DFT results

CsK6NaGe4Si4 (Pbca)
functional: DFT-r2SCAN
magnetic moment: 0.00 μB/formula unit

MnFeNi2 (I-4m2, #119)
functional: DFT-r2SCAN
remark: not the ground state
magnetic moment: 7.79 μB/formula unit

Al2B3O6N (P63mc, #186)
functional: DFT-r2SCAN
magnetic moment: 0.00 μB/formula unit

PtZn2Ga (Fm-3m, #225)
functional: DFT-r2SCAN
magnetic moment: 0.00 μB/formula unit